* CaYCu2Sn2 [P-3m1]: rev-vdW-DF2 volume of the unit cell 137.0 Å³, number of atoms in the cell 6, volume per atom 22.83 Å³
* Pt2Ge3SeTe4 [Imm2]: PBEsol volume of the unit cell (Z = 2) 445.7 Å³, volume per atom 22.29 Å³